Simulation summary

compound & symmetry & method & result \\
\hline
CaSiN2 & I-42d & DFT-PBEsol & elastic modulus C13 109.4 GPa; elastic modulus C33 133.4 GPa; elastic modulus C44 110.4 GPa; Poisson's ratio νH in the Hill approximation 0.270; polycrystalline longitudinal sound velocity 8.561 km/s; transverse elastic wave velocity in the polycrystal 4.809 km/s \\
Ga3RuSc2 & R-3m, no. 166 & DFT-r2SCAN & spectral width of the indefinite-permittivity range 0.00 eV; average interband ε₂ between 800 and 2500 nm 30 \\
AgSc2YN & P4/mmm, no. 123 & DFT-r2SCAN & mass density 5.31 g/cm3 \\
Sc9In3O2 & P-3m1 & DFT-r2SCAN & largest local moment 0.28 μ_B; magnetic polarization J 0.16 T; absolute spin polarisation at the Fermi level 11 %; min(E_non-FM) − EFM 4 meV per magnetic atom \\
SnPd3La4 & Pmm2, no. 25 & DFT-r2SCAN & elastic tensor component C11 85.6 GPa; elastic tensor component C12 53.0 GPa; elastic tensor component C13 55.1 GPa; elastic tensor component C22 83.2 GPa; elastic tensor component C23 58.4 GPa; elastic tensor component C33 87.8 GPa \\
Ni4B3/GaAs (110) interface & - & DFT-r2SCAN & interfacial energy γ 1.28 J/m2 \\
Al2Au3PdZr2 & P3m1, no. 156 & DFT-r2SCAN & real part of the dielectric function at 633 nm 12; absorptive part ε2 of the complex permittivity for 633 nm light 18 \\
TaZnO3 & P-1, no. 2 & DFT-r2SCAN & elastic tensor component C45 -10.5 GPa; elastic tensor component C46 2.3 GPa; elastic tensor component C56 -1.5 GPa \\